Simulation summary

According to r2SCAN+rVV10, SrPtSb (P-6m2) has a specific heat at 300 K of 0.186 J/(g K) and an electrons part of heat capacity of 0.9 J/(mol K).
According to r2SCAN, tetragonal SmIr₂Si₂ (#139) has a specific heat at 300 K of 0.193 J/(g K) and an electrons part of heat capacity of 1.0 J/(mol K).
At the r2SCAN level, trigonal Nb₂C (#164) shows a specific heat at 300 K of 0.305 J/(g K) and an electrons part of heat capacity of 0.6 J/(mol K).
According to r2SCAN, Rh2Al5 (P63/mmc) has a specific heat at 300 K of 0.461 J/(g K) and an electrons part of heat capacity of 0.7 J/(mol K).
According to r2SCAN, orthorhombic Ga (#64) has a specific heat at 300 K of 0.355 J/(g K) and an electrons part of heat capacity of 0.1 J/(mol K).
According to r2SCAN, Zr3Al4C6 (R-3m) has a specific heat at 300 K of 0.515 J/(g K) and an electrons part of heat capacity of 1 J/(mol K).
At the r2SCAN level, YNiSi3 (Cmmm) shows a specific heat at 300 K of 0.480 J/(g K) and an electrons part of heat capacity of 1.0 J/(mol K).
According to r2SCAN, orthorhombic SrPtIn₂ (#63) has a specific heat at 300 K of 0.197 J/(g K) and an electrons part of heat capacity of 1.2 J/(mol K).